DFT results

| formula | symmetry | system | theory | remark | result |
|---|---|---|---|---|---|
| Zr2TaC3 | Immm | - | DFT (PBEsol) | - | volume 12.0 Å^3/atom |
| amorphous SrO-doped SiO2 (23 mol% SrO) | - | - | r²SCAN+rVV10 | a learned potential made the glass; the cells have voids | average O Born effective charge Z* -1.68 e; average Si Born effective charge Z* 3.14 e; average Sr Born effective charge Z* 2.41 e |
| V2O2F3 | P-1 | - | r²SCAN+U | - | fractional change in magnetic moment per fractional change in volume 0.17; B 113 GPa |
| BiAlS2 | P3m1 | - | r²SCAN+rVV10 | - | DOS at the Fermi level (SOC included) 0.14 per eV per atom |
| RbTaOBr2Cl2 | C2 | - | r²SCAN+rVV10 shifted to the HSE06 gap | - | long-wavelength limit of the optical refractive index n∞ 1.96; high-frequency dielectric constant 3.86; refractive index at 589 nm 2.05; birefringence Δn at long wavelengths 0.151; Δn(589 nm) 0.200; Abbe number 14 |
| TiMo3S4Te4 | P3m1 | -0.5% uniaxial strain along [11-20] | rVV10 | - | lowest optical phonon frequency at Γ (imaginary shown as negative) 14.23 cm⁻¹ |
| MnPtSbO6 | C2/c | - | r²SCAN+U | - | 3d orbital population per Mn atom (occupied states) 4.9; occupied Mn 3d band centre relative to the VBM -4.01 eV; 5d orbital population per Pt atom (occupied states) 7.6; occupied Pt 5d band centre relative to the VBM -4.08 eV; 5s orbital population per Sb atom (occupied states) 0.7; occupied Sb 5s band centre relative to the VBM -8.69 eV |
| CaLa2N | P-3m1 | - | r²SCAN+rVV10 | - | 5d orbital population per La atom (occupied states) 1.9; occupied La 5d band centre relative to EF -1.81 eV; 4f orbital population per La atom (occupied states) 0.2; occupied La 4f band centre relative to EF -2.02 eV; 2p orbital population per N atom (occupied states) 3.9; occupied N 2p band centre relative to EF -3.30 eV |
| LaV0.125Ti0.875O3 | P2_1/c | random mixed crystal | HSE06 hybrid DFT | - | calculated energy band gap 1.43 eV |
| rutile GeO2 | - | Al_{Ge}-As_{Ge} | r2SCAN meta-GGA | - | lowest energy found relative to the nearest-neighbour configuration for defects 4.41 Å apart in charge state 0 0.22 eV |
| CaPtSi | P2_1/c | - | r2SCAN meta-GGA | - | bulk modulus K 65 GPa |
| GeSi | P-3m1 | at 300 K | r2SCAN meta-GGA | - | cubic-to-harmonic force ratio in percent at classical thermal displacements 14; 4ph percentage of the scattering rate of heat-carrying modes 7; percentage of κ_lat carried by phonon coherences 0.00 |
| NaCoH2BP2O9 | P2_1/c | - | r²SCAN+U shifted to the HSE06 gap | - | long-wavelength limit of the optical refractive index n∞ 1.58; high-frequency dielectric constant 2.50; refractive index at 589 nm 1.59; birefringence Δn at long wavelengths 0.030; Δn(589 nm) 0.031; Abbe number 77 |
| CdTlSb(001) | Pnma | Tl termination above CdSb | r²SCAN+rVV10 | - | displacement of surface thallium atoms away from the middle of the slab 0.28 Å |
| LaRh2GaAs | P4/nmm | - | r2SCAN meta-GGA | - | unscreened Drude plasma frequency ħω_p 3.91 eV; minimum Drude plasma frequency over polarization directions 3.49 eV; energy of the lowest-lying plasmon 14.05 eV; solar-weighted absorptance of an optically thick sample 45 %; visible light transmittance of a 10 nm film 32 %; hyperbolic spectral bandwidth Δ(ħω) 0.00 eV |
| NiPt4 | R-3m | - | r2SCAN meta-GGA | - | calculated density 19.10 g/cm3; E_hull (compound itself excluded from the hull) 11 meV/atom; cohesive energy (E_coh) 5.55 eV atom⁻¹; total density of states (TDOS) at EF 1.01 per eV per atom |
| Ag2WS4 | I-42m | - | DFT-LDA | - | maximum zone-centre phonon frequency ω_max of the modelled cell 450.0 cm⁻¹ |
| TcO3F | P21/c | - | r²SCAN+rVV10 | - | B/G ratio 1.48; longitudinal wave speed cL 3.43 km/s; transverse sound velocity 2.05 km/s; average sound velocity 2.26 km/s; θ_Debye 287 K; minimum lattice contribution to the thermal conductivity 0.76 W/mK |
| Ti5WC5 | C2/m | - | r2SCAN meta-GGA | - | shortest Ti–C bond length 2.03 Å; shortest W–C bond length 2.16 Å |
| Sr2Pd3P3 | Immm | - | r2SCAN meta-GGA | - | ωp (E ∥ a) 3.7 eV; plasma frequency along the b axis 3.4 eV; Drude plasma energy ħω_p in the c direction 1.9 eV |
| CaZr(AsO4)2(332) | I-4m2 | O termination above O and 2 O, from the bulk band edges | HSE06 hybrid DFT | - | surface ionization potential (IP) 8.33 eV |
| SrMg2Au | Cmcm | - | DFT-LDA | doubtful: it includes the strain energy of another functional's geometry | E_f -0.50 eV atom⁻¹ |
| skutterudite Sn3Ir2S3 | - | - | an optimally tuned hybrid with spin-orbit coupling | - | calculated energy band gap 1.27 eV |
| AlAs(110) on AlGaAs2(112) [zincblende (110)], lattice match 4 | - | - | r²SCAN+rVV10 | this method missed its lab check | VBO (AlAs relative to AlGaAs2) -0.26 eV; CBO (AlAs relative to AlGaAs2) 0.04 eV |
| AuIn | Cmcm | - | r2SCAN meta-GGA | - | ε1 at 633 nm -24; absorptive part ε2 of the complex permittivity for 633 nm light 24 |
| Y2CoNiGe4 | Amm2 | - | r2SCAN meta-GGA | - | magnitude of CQ(Ni) 4.78 MHz; highest nuclear quadrupole resonance frequency of nickel 2.40 MHz |
| La6GeP2S3 | C2/m | - | r²SCAN+rVV10 | - | Vzz at the P nucleus 0.62 ×10²¹ V/m²; EFG asymmetry (P) 0.42 |
| Zr2Ni2AlSb | I-42d | - | r2SCAN meta-GGA | - | phonon cut-off frequency ν_max 328 cm⁻¹; DOS-weighted average phonon frequency ωav 198 cm⁻¹; Debye temperature from the first moment of the phonon density of states 381 K; widest phononic band gap 22 cm⁻¹; ZPVE 36.9 meV/atom; isochoric specific heat capacity (298 K) 0.307 J g⁻¹ K⁻¹ |
| GaS/phosphorene vdW heterojunction | - | - | r²SCAN+rVV10 with HSE06 band edges | - | CBO (GaS relative to phosphorene) 0.319 eV |
| NaGd(NH2)4 | C2/c | - | r2SCAN meta-GGA | - | DOS effective mass md* of the conduction band 0.47 m_0; effective density of states at the conduction band edge at 300 K 8.1e+18 per cm³; separation between the lowest conduction band and the next one of the same spin 0.80 eV; hole effective mass mp* 6.9 m_0; density of states effective mass of holes 8.1 m_0; effective DOS Nv (T = 300 K) 5.8e+20 per cm³ |
| BaCa2MgRh | P4/mmm | - | r2SCAN meta-GGA | - | volume-normalized absorption cross section of a small nanosphere in water (400–700 nm) 30 μm²/μm³; volume-normalized absorption cross section of a small nanosphere in water (700–1350 nm) 8.9 μm²/μm³ |
| MgRhCuGa | Pmmm | - | r2SCAN meta-GGA | - | calculated energy band gap 0.00 eV |